{"compound": "SrMgNi(PO4)2", "space_group": "P-1", "system": "(01-1) surface", "method": "r²SCAN+U", "surface formation energy [J/m²]": 0.57}
{"compound": "ScSnF7", "space_group": "#4", "method": "r2SCAN meta-GGA", "average Bader volume of Sc [Å^3]": 8.1, "average Bader volume of Sn [Å^3]": 9.2, "average Bader volume of F [Å^3]": 14.1}